Simulation summary

Ba2PdPt3Al4 [P-4m2] | r²SCAN | width of hyperbolic range: 0.00 eV | mean interband ε2 from 800 to 2500 nm: 37
AuZn3 [Pmmn] | r²SCAN | width of hyperbolic range: 0.00 eV | mean interband ε2 from 800 to 2500 nm: 28
Ca4AuAl [P21/m, #11] | r²SCAN | width of hyperbolic range: 0.00 eV | mean interband ε2 from 800 to 2500 nm: 35
In4Se3S2 [C2/m, #12] | r2SCAN+rVV10 | width of hyperbolic range: 0.00 eV | mean interband ε2 from 800 to 2500 nm: 10
MgPt2Zn3 [P6/mmm] | r²SCAN | width of hyperbolic range: 0.00 eV | mean interband ε2 from 800 to 2500 nm: 28
Y3CuZn3 [C2/m, #12] | r²SCAN | width of hyperbolic range: 0.00 eV | mean interband ε2 from 800 to 2500 nm: 46
Y4Cu3Au [Pmm2] | r²SCAN | width of hyperbolic range: 0.00 eV | mean interband ε2 from 800 to 2500 nm: 41
Ni4Cu9Al11 [Cmmm, #65] | r²SCAN | width of hyperbolic range: 0.00 eV | mean interband ε2 from 800 to 2500 nm: 40
Mg2Zr2C [R-3m, #166] | r²SCAN | width of hyperbolic range: 0.00 eV | mean interband ε2 from 800 to 2500 nm: 43
CaMg2Zn [P4/nmm, #129] | r²SCAN | width of hyperbolic range: 0.00 eV | mean interband ε2 from 800 to 2500 nm: 44
La4YAu5 [P4/mmm, #123] | r²SCAN | width of hyperbolic range: 0.00 eV | mean interband ε2 from 800 to 2500 nm: 26
Ti4TaAl5 [P4/mmm, #123] | r²SCAN | width of hyperbolic range: 0.00 eV | mean interband ε2 from 800 to 2500 nm: 30